Simulation summary

BP grown at 1100 °C (anion share 1) with Be at a doping level of 10^18.63 cm⁻³ | r2SCAN | log10 of the holes per cm³ 18.40 | acceptor level 0.0727 eV | log10 of the solubility per cm³ 18.22 | supersaturation 0.141 eV
AlBN<sub>2</sub> (space group R3m) | GGA-PBEsol (remark: doubtful) | hole mass (harmonic mean over directions) 0.698 m_e
BiRb<sub>2</sub>Se<sub>6</sub> (space group R-3) | r2SCAN+rVV10 | share of sunlight that a flat surface absorbs 73 % | plasmonic quality −ε1/ε2 at 633 nm 0.00 | reflectance at 633 nm 21 % | transmittance of daylight through a film 200 nm thick 2 % | contrast of the reflectance between polarisations at 633 nm 0 points
PtRu<sub>3</sub>(100) surface (space group Imm2), 4.1-Å-thick slab | GGA-PBEsol | surface energy 3.12 J/m2
BrGaTe (space group Pnnm) | r2SCAN+D4, averaged at 300 K | mean hole mass 0.81 mₑ
H<sub>4</sub>RhY (space group C2/m) | r2SCAN meta-GGA | volume 9.3 Å³/atom
AsCNbTi (space group P4/mmm) | AM05 | density of states within about 0.2 eV of the Fermi level 0.539 states/eV per atom | mean Fermi velocity 5.530 10⁵ m/s
TcO(SO<sub>4</sub>)·H<sub>2</sub>O (space group C2/m) | r2SCAN meta-GGA | energy of formation -1.26 eV/atom
CoI<sub>6</sub> (space group P-42<sub>1</sub>c) | r2SCAN+U (remark: the magnetic order is undecided) | largest atomic moment 2.58 μB | magnetisation 0.00 T | lead of parallel spins over the best other order 0.0 meV per magnetic atom
RbSnI3 (space group P213) | r2SCAN+rVV10 | density 3.92 g/cm³ | cohesive energy 2.69 eV/atom
CuS<sub>2</sub> (copper disulfide) (space group P2<sub>1</sub>) | GGA-PBE | density 1.56 g/cm³ | cohesive energy 3.24 eV/atom | states at Fermi level 0.78 per eV per atom; vs lab value: CuS2 (pyrite type, Pa-3): density 4.24 g/cm³
TaMo3N4 (space group P-6m2) | GGA-PBEsol | lowest optical phonon at the zone centre (negative if imaginary) 126.9 cm⁻¹ | resistivity from phonons at 300 K (in the basal plane) 24.11 μΩ cm | resistivity from phonons at 300 K (along c) 117.6 μΩ cm | electron-phonon coupling constant λ 1.017 | electrons' mean free path at 300 K 3.411 nm